Computed values

Within r2SCANh, O32 Pb1 Se7 Te8 (P1, #1) is found to have a volume of the conventional unit cell of 773.8 Å³ and a number of atoms in the cell of 48. Within DFT (PBEsol), Au2 Ba1 Ca1 Si2 (Pmm2, #25) is found to have a unit cell volume of 146.0 Å³, a number of atoms in the cell of 6 and a volume per atom of 24.33 Å³. Within DFT-LDA, alpha-lithium nitride is found to have a volume of the conventional unit cell (Z = 1) of 41.16 Å³. Mg2Ag3Hg (P-3m1) was studied in MACE-MPA-0 (machine-learned potential), where its volume of the conventional unit cell (6 atoms) equals 113.0 Å³. Within r2SCAN meta-GGA, Au1 Ir1 Nb1 V5 (Pmm2, #25) is found to have a unit-cell volume of 115.4 Å³ and a number of formula units Z of 1. Within EAM (force field), Fe3 Ni2 (C2/m, #12) is found to have a conventional cell volume of 116.0 Å³ and a number of formula units Z of 2. Within r2SCAN+rVV10, C3H6ClNO (P2_1/c, #14) is found to have a volume of the conventional unit cell of 468.5 Å³ and a number of atoms in the cell of 48. Within r2SCAN meta-GGA, Ag1 O2 Y1 (P6_3/mmc, #194) is found to have a unit-cell volume (Z = 2) of 131.9 Å³. Al1 Zn7 (Fm-3m, #225) was studied in DFT (PBEsol), where its unit-cell volume (32 atoms) equals 462.5 Å³. Ge6 Sn1 Te8 (R-3, #148) was studied in r2SCAN+rVV10, where its unit cell volume (hexagonal axes) equals 1391 Å³ and its number of atoms in the cell equals 45. Within r2SCAN meta-GGA, Cu3GaS4 (I-42m) is found to have a unit-cell volume (Z = 2) of 287.1 Å³. Ba2Sr2Zn (Fmmm) was studied in DFT (PBEsol), where its unit cell volume (Z = 4) equals 895.0 Å³ and its volume per atom equals 44.75 Å³. Within r2SCAN meta-GGA, TaSi2C3 (P3m1) is found to have a cell volume V (Z = 1) of 69.86 Å³. Ag1 Be1 Cu1 Ge1 S4 (I-4, #82) was studied in DFT (PBEsol), where its cell volume V equals 288.5 Å³ and its number of formula units Z equals 2. As3 B2 Ga2 Sb1 (P3m1, #156) was studied in r2SCAN meta-GGA, where its unit cell volume equals 154.5 Å³, its number of atoms in the cell equals 8 and its volume per atom equals 19.32 Å³. Within rVV10, C7H6N4Se (P-1, #2) is found to have a unit cell volume of 390.3 Å³ and a number of formula units Z of 2. Within r2SCAN meta-GGA, Al4 Ir5 Zn1 (P4/mmm, #123) is found to have a volume of the unit cell of 134.1 Å³, a number of formula units Z of 1 and a volume per atom of 13.41 Å³. Within r2SCAN0, hexagonal Laves phase LaOs2 is found to have a unit cell volume (12 atoms) of 227.2 Å³. Al1 As3 Ga1 In1 (P3m1, #156) was studied in PET-MAD-S 1.6 (machine-learned potential), where its unit-cell volume equals 148.2 Å³ and its number of formula units Z equals 1. Within HSE06 hybrid DFT, Ag2 As1 Li1 Te4 (I-4, #82) is found to have a conventional cell volume (16 atoms) of 497.6 Å³ and a volume per atom of 31.10 Å³. Pb1 Pd9 Sn2 (P-3m1, #164) was studied in MACE-MPA-0 (machine-learned potential), where its conventional cell volume equals 203.7 Å³ and its number of atoms in the cell equals 12. Within r2SCAN meta-GGA, K1 Nb1 O6 W1 (Ima2, #46) is found to have a cell volume V of 568.8 Å³, a number of atoms in the cell of 36 and a volume per atom of 15.80 Å³. Fe6 Ni1 Pt5 (Immm, #71) was studied in PET-OMat-S (machine-learned potential), where its cell volume V equals 325.3 Å³, its number of formula units Z equals 2 and its volume per atom equals 13.56 Å³. Within DFT (PBE), barium neodymium niobate (C2/m, #12) is found to have a unit cell volume of 322.6 Å³ and a number of formula units Z of 2.